r2SCAN+rVV10 run on Zr2TiTe6 (C2/m) finished: Fermi-level DOS projected onto Zr 4d orbitals (per eV per Zr atom) = 0.40, Fermi-level DOS projected onto Ti 3d orbitals (per eV per Ti atom) = 0.82, Fermi-level DOS projected onto Te 5s orbitals (per eV per Te atom) = 0.005, Fermi-level DOS projected onto Te 5p orbitals (per eV per Te atom) = 0.15
DFT (r2SCAN) run on Li₆Ir₂Ge (R3̄m) finished: Fermi-level DOS projected onto Ir 5d orbitals (per eV per Ir atom) = 0.55, Fermi-level DOS projected onto Ge 4s orbitals (per eV per Ge atom) = 0.029, Fermi-level DOS projected onto Ge 4p orbitals (per eV per Ge atom) = 0.99